{"compound": "AlPtGe", "space_group": "F4̄3m", "method": "AM05", "volume of the unit cell (Z = 4) [Å³]": 207.4, "volume per atom [Å³]": 17.28}
{"compound": "CSi₇", "space_group": "R3", "method": "PET-OMAD-S (machine-learned potential)", "volume of the conventional unit cell (hexagonal axes, 24 atoms) [Å³]": 371.2}
{"compound": "ST12 Si", "method": "r²SCAN", "volume of the unit cell (12 atoms) [Å³]": 220.2}
{"compound": "SrAg2SnSe2S2", "space_group": "C2", "method": "r2SCAN+rVV10", "unit cell volume (Z = 2) [Å³]": 399.0}
{"compound": "Ca₄NaCsSiAs₂", "space_group": "P2/m", "method": "r²SCAN", "cell volume V (18 atoms) [Å³]": 617.8, "volume per atom [Å³]": 34.32}
{"compound": "Cu2HgGeSSe3", "space_group": "Cm", "method": "r²SCAN", "volume of the unit cell (16 atoms) [Å³]": 358.0}
{"compound": "Ca2RuSnO6", "space_group": "P4/mmm", "method": "SevenNet-l3i5 (machine-learned potential)", "unit cell volume [Å³]": 128.3, "number of formula units Z": 1, "volume per atom [Å³]": 12.83}
{"compound": "VC", "space_group": "P6₃/mmc", "method": "GGA-PBEsol", "cell volume [Å³]": 72.60, "number of atoms in the cell": 8}
{"compound": "half-Heusler SnCoTa", "method": "r²SCAN", "conventional cell volume [Å³]": 207.4, "number of atoms in the cell": 12, "volume per atom [Å³]": 17.28}
{"compound": "ordered PdHg₀.₅Zn₀.₅", "space_group": "I4/mmm", "method": "GGA-PBE", "unit cell volume (8 atoms) [Å³]": 130.6}
{"compound": "PbKAs", "space_group": "P4₂/mmc", "method": "optB88-vdW", "conventional cell volume (6 atoms) [Å³]": 224.1, "volume per atom [Å³]": 37.36}
{"compound": "PdIr₃La₂Ge₄", "space_group": "P4̄m2", "method": "r²SCAN", "unit cell volume [Å³]": 189.4, "number of formula units Z": 1}
{"compound": "BaSiO3", "space_group": "P212121", "method": "r2SCAN+rVV10", "unit cell volume (20 atoms) [Å³]": 315.8}
{"compound": "NbPS", "space_group": "Immm", "method": "r²SCAN", "volume of the unit cell (Z = 4) [Å³]": 196.2}
{"compound": "VCu₃O₄", "space_group": "I4̄2m", "method": "PET-MAD-S 1.6 (machine-learned potential)", "cell volume V [Å³]": 184.4, "number of formula units Z": 2}
{"compound": "TiCaO₃", "space_group": "Amm2", "method": "AM05", "volume of the unit cell (10 atoms) [Å³]": 115.6}